BaCaVO(PO4)2 in P21/c by r2SCAN+U => saturation magnetisation μ_0M_s 0.064 T